{"compound": "Yb2LuBiO6", "space_group": "P21/c", "method": "DFT-r2SCAN", "quadrupole coupling size (Bi) [MHz]": 248, "highest NQR line (Bi) [MHz]": 40.4}
{"compound": "triclinic C₇H₁₁KO₉S", "space_group": "P1̄, No. 2", "method": "DFT-HSE06", "calculated least direct gap [eV]": 4.29, "calculated band gap with spin-orbit coupling [eV]": 4.25}
{"compound": "Sr5Nb16O32", "space_group": "C2", "method": "DFT-r2SCAN", "formation energy [eV/atom]": -2.75}
{"compound": "triclinic C₁₀H₈O₄N₆", "space_group": "P1̄, No. 2", "method": "r2SCAN+rVV10", "distance to the next valence band [eV]": 1.14}
{"compound": "monoclinic Li₃Ba₂USe₆", "space_group": "C2/m, No. 12", "method": "DFT-HSE06", "calculated band gap [eV]": 2.17}
{"compound": "monoclinic KTl₂USe₄", "space_group": "P2/m, No. 10", "method": "r2SCAN+rVV10", "magnetic moment [μB/atom]": 0.00}
{"compound": "tetragonal HfTaIr₂SnBi", "space_group": "P4̄m2, No. 115", "method": "DFT-r2SCAN", "formation energy [eV/atom]": -0.64}
{"compound": "orthorhombic In₄P₃Sb", "space_group": "Pmm2, No. 25", "method": "PET-OMat-S (machine-learned potential)", "bulk modulus [GPa]": 50}